First-principles data

Calculations on NaBeSb (P-6m2) with PET-OMAD-S (machine-learned potential) yield an isotropic shear modulus μ (Hill approximation) of 22.41 GPa, a Young's modulus (Voigt–Reuss–Hill average) of 55.25 GPa, an elastic tensor component C11 of 122.9 GPa, an elastic tensor component C12 of 29.24 GPa, an elastic tensor component C13 of 4.46 GPa and an elastic tensor component C33 of 40.85 GPa.